Simulation summary

Within r2SCAN, orthorhombic AlCo2Y6 in Immm is found to have a ΔE_hull of 6 meV/atom, a cohesion energy of 4.37 eV atom⁻¹, a total density of states (TDOS) at EF of 0.70 per eV per atom, a bare Sommerfeld coefficient of 14.76 mJ/(mol K²) and a mass density of 4.97 g/cm3.
The (100) surface of TlFeSe2 in C2/m (10.3 Å film) was studied in PBEsol+DMFT (remark: not the ground state), where its Sommerfeld constant equals 13.508 mJ/(mol K²).
monoclinic Zn3Yb2Ge3 in C2/m was studied in r2SCAN, where its ΔE_hull equals 0.0 meV/atom, its cohesion energy equals 3.05 eV atom⁻¹, its total density of states (TDOS) at EF equals 0.55 per eV per atom, its bare Sommerfeld coefficient equals 10.32 mJ/(mol K²), its mass density equals 8.23 g/cm3 and its SOC-corrected formation energy equals -0.542 eV atom⁻¹.
Within r2SCAN, cubic AgPdScY in F-43m is found to have a ΔE_hull of 57 meV/atom, a cohesion energy of 4.34 eV atom⁻¹, a total density of states (TDOS) at EF of 0.71 per eV per atom, a bare Sommerfeld coefficient of 6.68 mJ/(mol K²) and a mass density of 6.96 g/cm3.
Mo2AlC MAX phase in P63/mmc was studied in r2SCAN, where its ΔE_hull equals 65 meV/atom, its cohesion energy equals 5.79 eV atom⁻¹, its total density of states (TDOS) at EF equals 0.43 per eV per atom, its bare Sommerfeld coefficient equals 4.04 mJ/(mol K²) and its mass density equals 7.26 g/cm3.
Within r2SCAN, orthorhombic MnPrB4 in Pbam is found to have a ΔE_hull of 60 meV/atom, a total density of states (TDOS) at EF of 0.25 per eV per atom, a bare Sommerfeld coefficient of 3.60 mJ/(mol K²), a mass density of 6.19 g/cm3 and a total moment (4f moments not included) of 0.00 μB per formula unit.
apatite-type strontium fluorovanadate (Sr5V3O12F) was studied in r2SCAN, where its S_vib(50 K) equals 46 J/(mol K), its S_vib(100 K) equals 153 J/(mol K), its S_vib(200 K) equals 349 J/(mol K), its S_vib(298 K) equals 498 J/(mol K), its S_vib(600 K) equals 813 J/(mol K) and its S_vib(1000 K) equals 1067 J/(mol K).
Within PBEsol+DMFT, monoclinic V2SnTe4 in C2/m is found to have a Sommerfeld constant of 17.010 mJ/(mol K²).